Within r2SCAN+rVV10, SrTe3O8 [P42/m] is found to have a largest acousto-optic figure of merit for longitudinal sound of 8.60 10⁻¹⁵ s³/kg, a largest Brillouin figure n⁷p²/ρv of 97.6 10⁻⁹ m² s/kg and a change of the mean refractive index with pressure of 2.20 10⁻³ per GPa.
GaNi6Zr2 [P-3m1, No. 164] was studied in DFT-r2SCAN, where its plasma frequency equals 3.54 eV, its rms Fermi velocity equals 3.43 ×10⁵ m/s, its resistivity times mean free path equals 14.4 ×10⁻¹⁶ Ω m², its lowest plasma frequency equals 3.15 eV, its highest plasma frequency equals 4.22 eV and its resistivity times mean free path along best axis equals 11.3 ×10⁻¹⁶ Ω m².
Mg_i in Li2Mg2O12S3 [Pbcn, No. 60] (optimal growth conditions for forming the defect) was studied in r2SCAN with HSE06 band edges (remark: further charges may be stable), where its formation energy with Fermi level at valence band top (charge +2) equals -4.37 eV.
Within DFT-r2SCAN, AgF6Os [R-3, No. 148] is found to have a nearest neighbours (Os–F) of 1.89 Å and a nearest neighbours (Ag–F) of 2.42 Å.
CuGeF6 [P-1] (at 600 K) was studied in DFT-r2SCAN, where its median speed (heat carriers along the best direction) equals 2.2 km/s and its median lifetime (heat carriers along the best direction) equals 2.0 ps.
Within DFT-r2SCAN, LiZr2N3 [Cmcm] is found to have a formation energy of -1.6 eV/atom.
K2MnCl6 [Fm-3m] was studied in r2SCAN+U, where its gap slope with pressure equals -55.3 meV/GPa, its calculated gap slope with log volume equals 0.96 eV, its calculated least direct gap slope with log volume equals 0.79 eV, its log moment slope with log volume equals 0.17 and its hydrostatic bulk modulus equals 17.4 GPa.
Within DFT (LDA), NbCo4Pt [F-43m] is found to have a longitudinal speed of sound in a polycrystal of 5.888 km/s, a transverse speed of sound in a polycrystal of 3.099 km/s and an elastic Debye temperature of 455.1 K.
Within DFT (LDA), Ag4BrCl2I [I-4, No. 82] is found to have a volume of 27 Å³/atom.
Within DFT-HSE06, BaGaLiPd [R3m, No. 160] (keeping the BaPdCuGa lattice) is found to have a calculated band gap of 0.0 eV.
V_La (q = 0) in HfLaPt [P4/nmm, No. 129] (La-rich regime) was studied in DFT-r2SCAN, where its formation energy equals 2.5 eV.
Within r2SCAN+rVV10, Br5LiRb2Tl [Cmc21, No. 36] is found to have an energy above hull of 55 meV/atom, a cohesive energy of 2.93 eV/atom, a density of 4.42 g/cm³ and a formation energy with spin-orbit coupling of -1.463 eV/atom.